DFT results

At the DFT (r2SCAN) level, the barium copper silicide BaCu$_2$Si$_3$ (Cmcm) shows a Ba 5d contribution to N(E$_F$) in states per eV per Ba atom of 0.26, a Cu 3d contribution to N(E$_F$) in states per eV per Cu atom of 0.14 and a Si 3p contribution to N(E$_F$) in states per eV per Si atom of 0.44.
According to DFT (r2SCAN), the Y-Pd-Ag compound Y$_3$Pd$_8$Ag (R3m) has an Y 4d contribution to N(E$_F$) in states per eV per Y atom of 0.43, a Pd 4d contribution to N(E$_F$) in states per eV per Pd atom of 0.41 and an Ag 4d contribution to N(E$_F$) in states per eV per Ag atom of 0.020.
At the DFT (r2SCAN) level, the V-Fe-Ru compound V$_4$FeRu$_5$ (P4/mmm) shows a V 3d contribution to N(E$_F$) in states per eV per V atom of 1.31, a Fe 3d contribution to N(E$_F$) in states per eV per Fe atom of 0.85 and a Ru 4d contribution to N(E$_F$) in states per eV per Ru atom of 0.47.
According to DFT (r2SCAN), scandium disilicide (I4$_1$/amd) has a Sc 3d contribution to N(E$_F$) in states per eV per Sc atom of 0.59 and a Si 3p contribution to N(E$_F$) in states per eV per Si atom of 0.26.
At the DFT (r2SCAN) level, SnV$_4$GeC$_2$ (P-6m2) shows a V 3d contribution to N(E$_F$) in states per eV per V atom of 0.99, a Sn 5s contribution to N(E$_F$) in states per eV per Sn atom of 0.064, a Sn 5p contribution to N(E$_F$) in states per eV per Sn atom of 0.17, a Ge 4s contribution to N(E$_F$) in states per eV per Ge atom of 0.031, a Ge 4p contribution to N(E$_F$) in states per eV per Ge atom of 0.23 and a C 2p contribution to N(E$_F$) in states per eV per C atom of 0.085.
According to DFT (r2SCAN), AlRb$_2$Te$_3$O$_{12}$ (R-3m) has an Al 3p contribution to N(E$_F$) in states per eV per Al atom of 0.011, a Te 5s contribution to N(E$_F$) in states per eV per Te atom of 0.001, a Te 5p contribution to N(E$_F$) in states per eV per Te atom of 0.011 and an O 2p contribution to N(E$_F$) in states per eV per O atom of 0.41.
According to DFT (r2SCAN), Lu$_3$BC$_3$ (Cmcm) has a Lu 5d contribution to N(E$_F$) in states per eV per Lu atom of 0.15, a Lu 4f contribution to N(E$_F$) in states per eV per Lu atom of 0.004, a B 2p contribution to N(E$_F$) in states per eV per B atom of 0.013 and a C 2p contribution to N(E$_F$) in states per eV per C atom of 0.088.
At the DFT (r2SCAN) level, the strontium nickel indium arsenide Sr$_2$Ni$_4$InAs$_3$ (P-4m2) shows a Sr 4d contribution to N(E$_F$) in states per eV per Sr atom of 0.42, a Ni 3d contribution to N(E$_F$) in states per eV per Ni atom of 0.86, an In 5s contribution to N(E$_F$) in states per eV per In atom of 0.093, an In 5p contribution to N(E$_F$) in states per eV per In atom of 0.40, an As 4s contribution to N(E$_F$) in states per eV per As atom of 0.053 and an As 4p contribution to N(E$_F$) in states per eV per As atom of 0.45.
According to DFT (r2SCAN), Ru$_4$La$_2$Ge$_3$P (P4mm) has a La 5d contribution to N(E$_F$) in states per eV per La atom of 0.50, a La 4f contribution to N(E$_F$) in states per eV per La atom of 0.068, a Ru 4d contribution to N(E$_F$) in states per eV per Ru atom of 0.42, a Ge 4s contribution to N(E$_F$) in states per eV per Ge atom of 0.027, a Ge 4p contribution to N(E$_F$) in states per eV per Ge atom of 0.18 and a P 3p contribution to N(E$_F$) in states per eV per P atom of 0.14.
According to r²SCAN+rVV10, the potassium indium telluride K$_2$InTe$_2$ (Cmc2$_1$) has an In 5s contribution to N(E$_F$) in states per eV per In atom of 0.18, an In 5p contribution to N(E$_F$) in states per eV per In atom of 0.080, a Te 5s contribution to N(E$_F$) in states per eV per Te atom of 0.012 and a Te 5p contribution to N(E$_F$) in states per eV per Te atom of 0.13.
At the DFT (r2SCAN) level, the Y-Mg-Ru compound YMg$_3$Ru (P2$_1$/m) shows an Y 4d contribution to N(E$_F$) in states per eV per Y atom of 0.72 and a Ru 4d contribution to N(E$_F$) in states per eV per Ru atom of 0.83.
According to DFT (r2SCAN), the Mg-Hf-Zr compound MgHf$_2$Zr$_6$ (P-6m2) has a Hf 5d contribution to N(E$_F$) in states per eV per Hf atom of 0.67 and a Zr 4d contribution to N(E$_F$) in states per eV per Zr atom of 1.03.
According to DFT (r2SCAN), the La-Ni-Pt-In compound La$_2$NiPt$_3$In$_2$ (P3m1) has a La 5d contribution to N(E$_F$) in states per eV per La atom of 0.51, a La 4f contribution to N(E$_F$) in states per eV per La atom of 0.076, a Ni 3d contribution to N(E$_F$) in states per eV per Ni atom of 0.42, a Pt 5d contribution to N(E$_F$) in states per eV per Pt atom of 0.16, an In 5s contribution to N(E$_F$) in states per eV per In atom of 0.046 and an In 5p contribution to N(E$_F$) in states per eV per In atom of 0.58.
According to r²SCAN+rVV10, LaYTe2 (R3m) has a La 5d contribution to N(E$_F$) in states per eV per La atom of 0.60, a La 4f contribution to N(E$_F$) in states per eV per La atom of 0.11, an Y 4d contribution to N(E$_F$) in states per eV per Y atom of 0.54, a Te 5s contribution to N(E$_F$) in states per eV per Te atom of 0.004 and a Te 5p contribution to N(E$_F$) in states per eV per Te atom of 0.036.
At the DFT (r2SCAN) level, the Rh-Zn-In compound Rh$_6$ZnIn$_5$ (Cmmm) shows a Rh 4d contribution to N(E$_F$) in states per eV per Rh atom of 0.28, a Zn 3d contribution to N(E$_F$) in states per eV per Zn atom of 0.006, an In 5s contribution to N(E$_F$) in states per eV per In atom of 0.010 and an In 5p contribution to N(E$_F$) in states per eV per In atom of 0.13.
At the DFT (r2SCAN) level, the Cr-Rh-Cu compound CrRh$_5$Cu$_2$ (I4/mmm) shows a Cr 3d contribution to N(E$_F$) in states per eV per Cr atom of 0.85, a Rh 4d contribution to N(E$_F$) in states per eV per Rh atom of 0.92 and a Cu 3d contribution to N(E$_F$) in states per eV per Cu atom of 0.31.
At the DFT (r2SCAN) level, the Pa-Ir-Al compound PaIrAl$_5$ (P4/mmm) shows a Pa 6d contribution to N(E$_F$) in states per eV per Pa atom of 0.33, a Pa 5f contribution to N(E$_F$) in states per eV per Pa atom of 2.40, an Ir 5d contribution to N(E$_F$) in states per eV per Ir atom of 0.19 and an Al 3p contribution to N(E$_F$) in states per eV per Al atom of 0.26.
At the DFT (r2SCAN) level, the Fe-Rh-Al compound Fe$_3$Rh$_4$Al (Pmmm) shows a Fe 3d contribution to N(E$_F$) in states per eV per Fe atom of 1.15, a Rh 4d contribution to N(E$_F$) in states per eV per Rh atom of 0.24 and an Al 3p contribution to N(E$_F$) in states per eV per Al atom of 0.11.
At the DFT (r2SCAN) level, FeCaBN (P4/nmm) shows a Ca 3d contribution to N(E$_F$) in states per eV per Ca atom of 0.076, a Fe 3d contribution to N(E$_F$) in states per eV per Fe atom of 0.71, a B 2p contribution to N(E$_F$) in states per eV per B atom of 0.13 and a N 2p contribution to N(E$_F$) in states per eV per N atom of 0.17.
At the r²SCAN+rVV10 level, Y$_4$SbTe$_7$ (P-4m2) shows an Y 4d contribution to N(E$_F$) in states per eV per Y atom of 0.073, a Sb 5s contribution to N(E$_F$) in states per eV per Sb atom of 0.024, a Sb 5p contribution to N(E$_F$) in states per eV per Sb atom of 0.32, a Te 5s contribution to N(E$_F$) in states per eV per Te atom of 0.011 and a Te 5p contribution to N(E$_F$) in states per eV per Te atom of 0.12.
According to DFT (r2SCAN), MgRuSi4 (I4/mcm) has a Ru 4d contribution to N(E$_F$) in states per eV per Ru atom of 0.12 and a Si 3p contribution to N(E$_F$) in states per eV per Si atom of 0.11.
According to DFT (r2SCAN), the Ti-Ir-Al compound Ti$_2$IrAl$_3$ (P6$_3$/mmc) has a Ti 3d contribution to N(E$_F$) in states per eV per Ti atom of 0.94, an Ir 5d contribution to N(E$_F$) in states per eV per Ir atom of 0.42 and an Al 3p contribution to N(E$_F$) in states per eV per Al atom of 0.16.
At the DFT (r2SCAN) level, Ta4CP2 (P-62m) shows a Ta 5d contribution to N(E$_F$) in states per eV per Ta atom of 0.67, a C 2p contribution to N(E$_F$) in states per eV per C atom of 0.15 and a P 3p contribution to N(E$_F$) in states per eV per P atom of 0.11.
According to DFT (r2SCAN), the hafnium iron phosphide HfFeP (P-62m) has a Hf 5d contribution to N(E$_F$) in states per eV per Hf atom of 0.33, a Fe 3d contribution to N(E$_F$) in states per eV per Fe atom of 0.37 and a P 3p contribution to N(E$_F$) in states per eV per P atom of 0.063.